Simulation summary

[r²SCAN+rVV10 with HSE06 band edges] MgI2 on ZrS2: CBO (MgI2 relative to ZrS2) = 2.49 eV
[r²SCAN+rVV10 with HSE06 band edges] 1L-In2Se3-oct/1L-ZrSe3 (remark: unreliable, as it has next to no gap): CBO (In2Se3-oct relative to ZrSe3) = -0.559 eV
[r²SCAN+rVV10 with HSE06 band edges] 1L-GaS/1L-GaGeTe: CBO (GaS relative to GaGeTe) = 0.194 eV
[r²SCAN+rVV10 with HSE06 band edges] 1L-SrFI/1L-WS2: CBO (SrFI relative to WS2) = 2.02 eV
[r²SCAN+rVV10 with HSE06 band edges] 1L-PtTeS/1L-WTeSe (remark: unreliable, as it has next to no gap): CBO (PtTeS relative to WTeSe) = -1.177 eV
[r²SCAN+rVV10 with HSE06 band edges] MoTeSe on Mo0.25W0.75S2: CBO (MoTeSe relative to Mo0.25W0.75S2) = -0.249 eV
[r²SCAN+rVV10 with HSE06 band edges] SiH on MoSe2: CBO (SiH relative to MoSe2) = 1.17 eV
[r²SCAN+rVV10 with HSE06 band edges] 1L-PtSeS/1L-W0.25Mo0.75Te2: CBO (PtSeS relative to W0.25Mo0.75Te2) = -0.785 eV
[r²SCAN+rVV10 with HSE06 band edges] 1L-SnSe2/1L-PdSe2: CBO (SnSe2 relative to PdSe2) = -1.25 eV
[r²SCAN+rVV10 with HSE06 band edges] 1L-BiOBr/1L-GaS: CBO (BiOBr relative to GaS) = -1.326 eV
[r²SCAN+rVV10 with HSE06 band edges] 1L-MoSSe/1L-WSe2: CBO (MoSSe relative to WSe2) = -0.122 eV
[r²SCAN+rVV10 with HSE06 band edges] 1L-MgCl2/1L-GeI2: CBO (MgCl2 relative to GeI2) = 1.79 eV